Calculated properties

Within r2SCAN, Ni4AlAs3 (space group P-6m2) is found to have an average partial charge on nickel by Bader partitioning of -0.34 e, an average partial charge on aluminum by Bader partitioning of 1.89 e and an average partial charge on arsenic by Bader partitioning of -0.18 e.

Within r2SCAN, Ca2YPaN4 (space group P2/m) is found to have an average partial charge on calcium by Bader partitioning of 1.46 e, an average partial charge on yttrium by Bader partitioning of 1.99 e, an average partial charge on protactinium by Bader partitioning of 2.46 e and an average partial charge on nitrogen by Bader partitioning of -1.84 e.

PNF2 (space group #36) was studied in r2SCAN+rVV10, where its average partial charge on phosphorus by Bader partitioning equals 3.84 e, its average partial charge on nitrogen by Bader partitioning equals -2.19 e and its average partial charge on fluorine by Bader partitioning equals -0.83 e.

Within r2SCAN+U, Fe10OF19 (space group #38) is found to have an average partial charge on iron by Bader partitioning of 1.65 e, an average partial charge on oxygen by Bader partitioning of -1.22 e and an average partial charge on fluorine by Bader partitioning of -0.80 e.

FeNi5Al2 (space group #55) was studied in r2SCAN, where its average partial charge on iron by Bader partitioning equals 0.21 e, its average partial charge on nickel by Bader partitioning equals -0.83 e and its average partial charge on aluminum by Bader partitioning equals 1.96 e.

AgSeO4 (space group Pnma) was studied in r2SCAN, where its average partial charge on silver by Bader partitioning equals 1.18 e, its average partial charge on selenium by Bader partitioning equals 2.93 e and its average partial charge on oxygen by Bader partitioning equals -1.03 e.

Ag3In(AsO4)2 (space group C2/m) was studied in r2SCAN, where its average partial charge on silver by Bader partitioning equals 0.71 e, its average partial charge on indium by Bader partitioning equals 2.08 e, its average partial charge on arsenic by Bader partitioning equals 2.80 e and its average partial charge on oxygen by Bader partitioning equals -1.22 e.

Within r2SCAN, Ti3Nb2 (space group I4/mmm) is found to have an average partial charge on titanium by Bader partitioning of 0.63 e and an average partial charge on niobium by Bader partitioning of -0.95 e.

Within r2SCAN+U, Cs2NpO2Br4 (space group #12) is found to have an average partial charge on cesium by Bader partitioning of 0.87 e, an average partial charge on neptunium by Bader partitioning of 2.63 e, an average partial charge on oxygen by Bader partitioning of -0.88 e and an average partial charge on bromine by Bader partitioning of -0.66 e.

monoclinic Ba2CuSi2O7 was studied in r2SCAN, where its average partial charge on barium by Bader partitioning equals 1.65 e, its average partial charge on copper by Bader partitioning equals 1.21 e, its average partial charge on silicon by Bader partitioning equals 3.30 e and its average partial charge on oxygen by Bader partitioning equals -1.59 e.

CsRbSiTe2S (space group #12) was studied in r2SCAN+rVV10, where its average partial charge on cesium by Bader partitioning equals 0.78 e, its average partial charge on rubidium by Bader partitioning equals 0.81 e, its average partial charge on silicon by Bader partitioning equals 1.70 e, its average partial charge on tellurium by Bader partitioning equals -0.94 e and its average partial charge on sulfur by Bader partitioning equals -1.42 e.

Within r2SCAN, YZr3Ir2 (space group #26) is found to have an average partial charge on yttrium by Bader partitioning of 1.55 e, an average partial charge on zirconium by Bader partitioning of 1.42 e and an average partial charge on iridium by Bader partitioning of -2.90 e.

Cs2LiGaAs2 (space group #72) was studied in r2SCAN+rVV10, where its average partial charge on cesium by Bader partitioning equals 0.68 e, its average partial charge on lithium by Bader partitioning equals 0.87 e, its average partial charge on gallium by Bader partitioning equals 0.62 e and its average partial charge on arsenic by Bader partitioning equals -1.43 e.

Sr4Bi4Mn2Nb4O23 (space group #12) was studied in r2SCAN+U, where its average partial charge on strontium by Bader partitioning equals 1.61 e, its average partial charge on bismuth by Bader partitioning equals 1.99 e, its average partial charge on manganese by Bader partitioning equals 1.71 e, its average partial charge on niobium by Bader partitioning equals 2.88 e and its average partial charge on oxygen by Bader partitioning equals -1.27 e.

Ba2SrCaO4 (space group #10) was studied in r2SCAN, where its average partial charge on barium by Bader partitioning equals 1.46 e, its average partial charge on strontium by Bader partitioning equals 1.54 e, its average partial charge on calcium by Bader partitioning equals 1.56 e and its average partial charge on oxygen by Bader partitioning equals -1.51 e.

La2MgAl3 (space group P63/mmc) was studied in r2SCAN, where its average partial charge on lanthanum by Bader partitioning equals 1.03 e, its average partial charge on magnesium by Bader partitioning equals 1.35 e and its average partial charge on aluminum by Bader partitioning equals -1.14 e.

La8RuAu5 (space group I-4) was studied in r2SCAN, where its average partial charge on lanthanum by Bader partitioning equals 1.30 e, its average partial charge on ruthenium by Bader partitioning equals -1.92 e and its average partial charge on gold by Bader partitioning equals -1.69 e.

Within r2SCAN+rVV10, La4ZrN4 (space group #166) is found to have an average partial charge on lanthanum by Bader partitioning of 1.27 e, an average partial charge on zirconium by Bader partitioning of 2.16 e and an average partial charge on nitrogen by Bader partitioning of -1.82 e.

Within r2SCAN, RbK2CdF5 (space group Immm) is found to have an average partial charge on rubidium by Bader partitioning of 0.91 e, an average partial charge on potassium by Bader partitioning of 0.88 e, an average partial charge on cadmium by Bader partitioning of 1.46 e and an average partial charge on fluorine by Bader partitioning of -0.83 e.

Sc5Al2Sn (space group #140) was studied in r2SCAN, where its average partial charge on scandium by Bader partitioning equals 1.25 e, its average partial charge on aluminum by Bader partitioning equals -1.97 e and its average partial charge on tin by Bader partitioning equals -2.31 e.

C11H10O3N2S (space group #8) was studied in r2SCAN+rVV10, where its average partial charge on carbon by Bader partitioning equals 0.45 e, its average partial charge on hydrogen by Bader partitioning equals 0.07 e, its average partial charge on oxygen by Bader partitioning equals -1.18 e, its average partial charge on nitrogen by Bader partitioning equals -1.29 e and its average partial charge on sulfur by Bader partitioning equals 0.36 e.

Ti3TaZn2 (space group #47) was studied in r2SCAN, where its average partial charge on titanium by Bader partitioning equals 1.01 e, its average partial charge on tantalum by Bader partitioning equals -0.90 e and its average partial charge on zinc by Bader partitioning equals -1.06 e.

La2Au4Ga3Bi (space group #115) was studied in r2SCAN, where its average partial charge on lanthanum by Bader partitioning equals 1.66 e, its average partial charge on gold by Bader partitioning equals -1.05 e, its average partial charge on gallium by Bader partitioning equals 0.28 e and its average partial charge on bismuth by Bader partitioning equals 0.06 e.

Within r2SCAN, Y2Rh5P2 (space group #123) is found to have an average partial charge on yttrium by Bader partitioning of 1.78 e, an average partial charge on rhodium by Bader partitioning of -0.60 e and an average partial charge on phosphorus by Bader partitioning of -0.29 e.

WMo2 (space group #65) was studied in r2SCAN, where its average partial charge on tungsten by Bader partitioning equals -0.10 e and its average partial charge on molybdenum by Bader partitioning equals 0.05 e.

Within r2SCAN, YbRhIn4 (space group #51) is found to have an average partial charge on ytterbium by Bader partitioning of 1.34 e, an average partial charge on rhodium by Bader partitioning of -1.09 e and an average partial charge on indium by Bader partitioning of -0.06 e.

Within r2SCAN+rVV10, Ba5P9 (space group #43) is found to have an average partial charge on barium by Bader partitioning of 1.34 e and an average partial charge on phosphorus by Bader partitioning of -0.75 e.

Within r2SCAN, Pr7Pt3 (space group #186) is found to have an average partial charge on praseodymium by Bader partitioning of 0.94 e and an average partial charge on platinum by Bader partitioning of -2.19 e.

Within r2SCAN+U+rVV10, HgMn5Cl12 (space group C2/m) is found to have an average partial charge on mercury by Bader partitioning of 0.94 e, an average partial charge on manganese by Bader partitioning of 1.45 e and an average partial charge on chlorine by Bader partitioning of -0.68 e.

Within r2SCAN, Pd14AgSe (space group #38) is found to have an average partial charge on palladium by Bader partitioning of -0.01 e, an average partial charge on silver by Bader partitioning of 0.19 e and an average partial charge on selenium by Bader partitioning of -0.03 e.

KGa(CO3)2 (space group #148) was studied in r2SCAN, where its average partial charge on potassium by Bader partitioning equals 0.89 e, its average partial charge on gallium by Bader partitioning equals 2.11 e, its average partial charge on carbon by Bader partitioning equals 2.39 e and its average partial charge on oxygen by Bader partitioning equals -1.30 e.

Y3PtZn3Ge2 (space group #189) was studied in r2SCAN, where its average partial charge on yttrium by Bader partitioning equals 1.66 e, its average partial charge on platinum by Bader partitioning equals -1.78 e, its average partial charge on zinc by Bader partitioning equals 0.02 e and its average partial charge on germanium by Bader partitioning equals -1.64 e.